Computed values

| Compound | Symmetry | Theory | Isochoric heat capacity C$_V$ at T = 50 K [J/(mol K)] | Isochoric heat capacity C$_V$ at T = 100 K [J/(mol K)] | Isochoric heat capacity C$_V$ at T = 200 K [J/(mol K)] | Isochoric heat capacity C$_V$ at T = 298 K [J/(mol K)] | Isochoric heat capacity C$_V$ at T = 600 K [J/(mol K)] | Isochoric heat capacity C$_V$ at T = 1000 K [J/(mol K)] |
|---|---|---|---|---|---|---|---|---|
| ZnPtIrO$_6$ | P$\bar{3}$1c | r2SCAN meta-GGA | 27.9 | 67.5 | 128.7 | 166.5 | 206.1 | 217.8 |